DFT results

compound; symmetry; case; theory; MLIP-BTE fraction of phonon thermal conductivity arising from intermode tunneling at 300 K [%]; relative weight of the four-phonon channel in the scattering of phonons that carry heat, from MLIP-based Boltzmann transport at 300 K [%]; Λ at κ_cum/κ_L = 0.5 (MLP-based phonon BTE, 300 K) [nm]
CdP4; P2_1/c, No. 14; temperature: 300; Boltzmann equation in PET-MAD, on a structure that the potential relaxed and DFT didn't; 12; 16; 2.7